Compound & Space group & Method & Result \\
\hline
Zr2Ni3 & Fdd2 & r²SCAN & average Bader volume per Zr atom 14.2 Å^3; average Bader volume per Ni atom 15.6 Å^3 \\
Y3SiS2 & P-3m1 & r²SCAN & average Bader volume per Y atom 15.7 Å^3; average Bader volume per Si atom 32.3 Å^3; average Bader volume per S atom 28.5 Å^3 \\
Sr3SnS4 & Pmmm & r2SCAN+rVV10 & average Bader volume per Sr atom 18.7 Å^3; average Bader volume per Sn atom 23.8 Å^3; average Bader volume per S atom 33.3 Å^3 \\
Mn2NiRh9 & P4/mmm & r²SCAN & average Bader volume per Mn atom 9.8 Å^3; average Bader volume per Ni atom 10.3 Å^3; average Bader volume per Rh atom 14.7 Å^3 \\
Tl2PbS2 & P-3m1 & r2SCAN+rVV10 & average Bader volume per Tl atom 32.1 Å^3; average Bader volume per Pb atom 23.9 Å^3; average Bader volume per S atom 27.4 Å^3 \\
Ba4Zn4Al & P42/n & r²SCAN & average Bader volume per Ba atom 34.1 Å^3; average Bader volume per Zn atom 35.0 Å^3; average Bader volume per Al atom 24.1 Å^3 \\
AgMnF5 & P-1 & r2SCAN+U & average Bader volume per Ag atom 17.1 Å^3; average Bader volume per Mn atom 6.8 Å^3; average Bader volume per F atom 14.5 Å^3 \\
NaSn2VCl8 & P2/m & r2SCAN+U+rVV10 & average Bader volume per Na atom 9.3 Å^3; average Bader volume per Sn atom 22.0 Å^3; average Bader volume per V atom 9.4 Å^3; average Bader volume per Cl atom 31.2 Å^3 \\
Ca2Pt4AlSi3 & P-4m2 & r²SCAN & average Bader volume per Ca atom 12.8 Å^3; average Bader volume per Pt atom 26.1 Å^3; average Bader volume per Al atom 6.5 Å^3; average Bader volume per Si atom 13.1 Å^3 \\
MgTaRhIr & I-4m2 & r²SCAN & average Bader volume per Mg atom 4.8 Å^3; average Bader volume per Ta atom 13.3 Å^3; average Bader volume per Rh atom 19.6 Å^3; average Bader volume per Ir atom 23.4 Å^3 \\
MnRh5Ga4 & P4/mmm & r²SCAN & average Bader volume per Mn atom 10.5 Å^3; average Bader volume per Rh atom 16.5 Å^3; average Bader volume per Ga atom 10.8 Å^3 \\
RbKAu4As2 & I-4 & r2SCAN+rVV10 & average Bader volume per Rb atom 31.5 Å^3; average Bader volume per K atom 25.7 Å^3; average Bader volume per Au atom 34.0 Å^3; average Bader volume per As atom 27.9 Å^3 \\